Crystal	Space group	System	Method	Remark	Result
ordered Ga0.5Al0.5N	Pmc2_1	-	r2SCAN meta-GGA	-	P_s 135 μC/cm²; ferroelectric switching barrier (upper bound) 209 meV atom⁻¹; polar well depth ΔE per atom (upper bound) 209 meV atom⁻¹; intrinsic coercive field E_c (upper bound) 42.3 MV/cm; energy of the nonpolar reference structure relative to the polar phase 209 meV atom⁻¹
Ag3Zn	I4/mmm	-	r2SCAN meta-GGA	-	average volume per atom 16 Å³/atom
Ca2MgO3(100)	Immm	film 9.7 angstroms in thickness	r2SCAN meta-GGA	-	γ_surf 1.8 J m-2
La2Ru3Al	P6_3/mmc	-	r2SCAN meta-GGA	-	free-carrier plasma energy without interband screening 3.46 eV; lowest of the three principal unscreened plasma energies 3.10 eV; lowest plasmon energy 12.82 eV; −ε′/ε″ (633 nm) 0.06; solar absorptance α_s (opaque) 36 %; T_vis of a 10 nm film 17 %
ZrTiAgAu	P4mm	-	r2SCAN meta-GGA	-	enthalpy of formation -0.3 eV per atom
ordered BiSbSTe1.5Se0.5	Cm	-	SCAN	doubtful: it includes the strain energy of another functional's geometry	mixing energy relative to BiSbSTe2 and BiSbSSe2 in the Cm structure 10.44 meV atom⁻¹
Cs2HgF6	Fm-3m	-	HSE06 hybrid DFT	doubtful: it includes the strain energy of another functional's geometry	enthalpy of formation -1.7 eV per atom
BaRhRuO6	P312	-	r2SCAN meta-GGA	-	largest sphere-integrated spin magnetic moment 1.11 μB
Zr13N15	P-1	-	r2SCAN meta-GGA	-	average volume per atom 13 Å³/atom
Rb3Y2UTe6	C2/m	-	r²SCAN+rVV10	-	hole effective mass along b 6.2 mₑ; hole effective mass along the a axis 6.2 mₑ
Hf2In2C	R-3m	-	DFT (PBEsol)	-	bulk modulus K 113 GPa
Pb2NbO2(SeO3)2Cl	P2_1	H interstitial (H_i), at the allowed chemical potentials that minimize its formation energy	r²SCAN with HSE06 band edges	-	formation energy ΔE_f with the Fermi level at the center of the bandgap 0.11 eV